Simulation summary

ScZn2 [P63/mmc], In_Zn center (6-fold site), 1 in 24 by DFT-r2SCAN => cell length a 5.244 Å, cell length c 8.458 Å, average of the 6 shortest interatomic distances from the doping site 2.721 Å, atomic volume change ΔΩ/Ω0 1.609 %
Hf7In [Cmmm], at 3 GPa by DFT-r2SCAN => cell length a 6.378 Å, unit-cell edge length b 12.59 Å, cell length c 4.274 Å, ρ 13.20 g/cm^3, average distance from each atom to its closest neighbor 3.087 Å, average Hf-site bond length (first coordination sphere) 3.266 Å
ordered PbMg3Se2Te1.5S0.5 [Fmm2] by DFT-HSE06 => cell length a 8.754 Å, unit-cell edge length b 8.878 Å, cell length c 25.78 Å, ρ 4.280 g/cm^3, average distance from each atom to its closest neighbor 2.647 Å, smallest first-neighbour distance of tellurium 2.762 Å
Ba2Ag3Sn5 [C222], La_Ba center, 1 in 6 by DFT-r2SCAN => cell length a 7.156 Å, unit-cell edge length b 7.312 Å, cell length c 10.90 Å, average of the 17 shortest interatomic distances from the doping site 3.758 Å, atomic volume change ΔΩ/Ω0 -1.168 %
CFN [Imm2], at 3 GPa by r2SCAN+D3(BJ) (remark: doubtful) => cell length a 3.352 Å, unit-cell edge length b 4.518 Å
Cs3K2AgSb2 [R-3m], -2.4% biaxial strain in the (10-10) plane by DFT-HSE06 => cell length a 6.331 Å, cell length c 29.02 Å, ρ 4.178 g/cm^3, average distance from each atom to its closest neighbor 3.301 Å, smallest first-neighbour distance of cesium 3.690 Å, maximum first-shell bond length around cesium 4.489 Å
RbAsCl3F [P1], -4.5% biaxial strain in the (001) plane by DFT-PBEsol (remark: doubtful) => cell length a 4.881 Å, unit-cell edge length b 5.009 Å, cell length c 8.175 Å, smallest first-neighbour distance of fluorine 1.764 Å, maximum first-shell bond length around fluorine 1.764 Å, (001) out-of-plane strain 4.667 %
PbHg2MgTe4 [I-4] by DFT-PBEsol => cell length a 6.682 Å, cell length c 13.27 Å, ρ 6.407 g/cm^3, average distance from each atom to its closest neighbor 2.849 Å, average distance d_avg from Te to the 4 nearest atoms 2.892 Å
Sr2MgGa3Sn4 [C222] by DFT-r2SCAN => cell length a 6.888 Å, unit-cell edge length b 7.211 Å, cell length c 10.80 Å
Cu2WO4 [P-1], Be_Cu center (site 1 of 5), 1 in 8 by DFT-r2SCAN => cell length a 5.683 Å, unit-cell edge length b 7.889 Å, cell length c 8.201 Å, average of the 2 shortest interatomic distances from the doping site 1.572 Å, atomic volume change ΔΩ/Ω0 -1.212 %
φ-AgIn2 [I4/mcm], Al_In center, 6.25% Al by DFT-r2SCAN => cell length a 6.795 Å, cell length c 5.771 Å, average of the 15 shortest interatomic distances from the doping site 3.323 Å, atomic volume change ΔΩ/Ω0 -1.292 %
YAg2 [I4/mmm] by rev-vdW-DF2 => cell length a 3.714 Å, cell length c 9.174 Å; vs expt.: a = 3.701, c = 9.201 Å (MoSi2 type)
orthorhombic I by PBE0 => cell length a 8.356 Å, unit-cell edge length b 4.718 Å, cell length c 9.942 Å; vs expt.: a = 4.78, c = 9.77 Å (on the paper's own axes)
In2Ga4NP4As [P1] by DFT-HSE06 => cell length a 6.660 Å, unit-cell edge length b 6.678 Å, cell length c 7.432 Å, ρ 4.854 g/cm^3, average distance from each atom to its closest neighbor 2.234 Å, smallest first-neighbour distance of arsenic 2.402 Å
trigonal Te by DFT-PBEsol => cell length a 4.311 Å, cell length c 5.958 Å; vs expt.: a = 4.45, c = 5.93 Å (α)
La2FeAlO6 [I4/m], Ru_Fe center, 1 in 4 by DFT-r2SCAN (remark: not the ground state) => cell length a 5.452 Å, cell length c 7.782 Å, average of the 6 shortest interatomic distances from the doping site 2.029 Å, atomic volume change ΔΩ/Ω0 0.449 %